DFT results

1. Ca2SiTe4 in Pnma, orthorhombic: r2SCAN+rVV10 closest Si–Te contact distance 2.50 Å, closest Ca–Te contact distance 3.11 Å
2. CaSc2Pd9 in P4/mmm: r2SCAN closest Sc–Pd contact distance 2.77 Å, minimum Pd–Pd interatomic distance 2.79 Å, closest Ca–Pd contact distance 2.84 Å
3. Sr2PtAuAl4 in Amm2, orthorhombic: r2SCAN closest Pt–Al contact distance 2.54 Å, closest Au–Al contact distance 2.60 Å, closest Sr–Pt contact distance 3.12 Å, closest Sr–Au contact distance 3.17 Å
4. Cs3Cu2HgCl9 in P-3m1, trigonal: r2SCAN+rVV10 closest Cu–Cl contact distance 2.44 Å, closest Hg–Cl contact distance 2.65 Å, closest Cs–Cl contact distance 3.52 Å
5. VNiPd in Imm2, orthorhombic: r2SCAN closest V–Ni contact distance 2.51 Å, closest V–Pd contact distance 2.61 Å
6. K4Np3S8 in R-3m: r2SCAN+rVV10 closest Np–S contact distance 2.70 Å, closest K–S contact distance 3.00 Å
7. Sr5MnFe4O10 in Cmmm: r2SCAN+U closest Mn–O contact distance 1.92 Å, closest Fe–O contact distance 1.97 Å, closest Sr–O contact distance 2.63 Å
8. NaGaCl3 in P2_1/c, monoclinic: r2SCAN+rVV10 closest Ga–Cl contact distance 2.24 Å, closest Na–Cl contact distance 2.76 Å